When Y2Fe14B (P42/mnm) is measured, the saturation magnetisation is 1.38 T. When Y2Fe14B in P42/mnm is calculated with r²SCAN, the magnetisation is 1.69 T and the spin polarisation at Fermi level is -6 %.
We ran r²SCAN+U on KFeInF$_{6}$ in C2/c and found that its magnetisation is 0.31 T.
We ran r²SCAN on Fe6NiPt12 in R-3 and found that its magnetisation is 1.08 T and its spin polarisation at Fermi level is -54 %.
We ran r²SCAN on LaScZn$_{3}$ in Cmcm and found that its magnetisation is 0.057 T and its spin polarisation at Fermi level is 19 %.
We ran r²SCAN on FeCo$_{6}$ in I4/mmm and found that its magnetisation is 2.15 T and its spin polarisation at Fermi level is -68 %.
When LiNi3Cl8 in C2/m is calculated with r²SCAN+U+rVV10, the magnetisation is 0.25 T and the spin polarisation at Fermi level is 100 %.
When CsZnFe$_{2}$Cl$_{8}$ in C2/m is calculated with r²SCAN+U+rVV10, the magnetisation is 0.32 T and the spin polarisation at Fermi level is -100 %.
When Na$_{2}$UTiTe$_{4}$ in P2/m is calculated with r²SCAN+rVV10, the magnetisation is 0.20 T and the spin polarisation at Fermi level is 100 %.
We ran r²SCAN+rVV10 on Cs$_{2}$CePu$_{2}$Se$_{6}$ in C2/m and found that its magnetisation is 0.29 T.
When Ca$_{2}$RhIrO$_{6}$ in C2/m is calculated with r²SCAN, the magnetisation is 0.00 T, the size of the spin polarisation at Fermi level is 0.00 % and the lead of parallel spins over the best other order is -24 meV per magnetic atom.
When Ca$_{4}$NiGa in C2/c is calculated with r²SCAN, the magnetisation is 0.020 T and the spin polarisation at Fermi level is 9 %.
We ran r²SCAN+U+rVV10 on Tl2AgMnBr6 in #12 and found that its magnetisation is 0.16 T and its spin polarisation at Fermi level is 100 %.
We ran r²SCAN on Fe$_{2}$Ge in P-3m1 and found that its magnetisation is 1.46 T and its spin polarisation at Fermi level is -44 %.
We ran r²SCAN on Hf9V4S in P63/mmc and found that its magnetisation is 0.008 T and its spin polarisation at Fermi level is -3 %.
We ran r²SCAN+rVV10 on Zr$_{3}$VTe$_{8}$ in C2/m and found that its magnetisation is 0.057 T and its spin polarisation at Fermi level is 61 %.
When Ti$_{6}$Mn$_{5}$Au in Immm is calculated with r²SCAN, the magnetisation is 0.40 T and the spin polarisation at Fermi level is -33 %.
We ran r²SCAN on CoNi$_{14}$Pd in Amm2 and found that its magnetisation is 0.84 T and its spin polarisation at Fermi level is -76 %.
As measured, Co0.4Fe0.6 (alloy) has a saturation magnetisation of 2.43 T (film, electrodeposited with boron reducer, annealed at 200 C). We ran r²SCAN on Fe$_{3}$Co$_{2}$ in I4/mmm and found that its magnetisation is 2.50 T and its spin polarisation at Fermi level is -21 %.
We ran r²SCAN on Ba$_{3}$Sr$_{7}$Ca$_{2}$ in P2/m and found that its magnetisation is 0.001 T and its spin polarisation at Fermi level is -6 %.
When NbV$_{2}$O$_{7}$ in Pa-3 is calculated with r²SCAN, the magnetisation is 0.059 T and the spin polarisation at Fermi level is 60 %.
We ran r²SCAN on GdPa$_{2}$O$_{6}$ in Immm and found that its magnetisation is 0.58 T and its spin polarisation at Fermi level is -95 %.
When VNi$_{2}$Pd$_{6}$ in C2/m is calculated with r²SCAN, the magnetisation is 0.064 T and the spin polarisation at Fermi level is -66 %.
We ran r²SCAN on BaSrNi2P2 in P-3m1 and found that its magnetisation is 0.023 T and its spin polarisation at Fermi level is -27 %.
We ran r²SCAN on EuAl2As2O7 in R32 and found that its magnetisation is 0.45 T.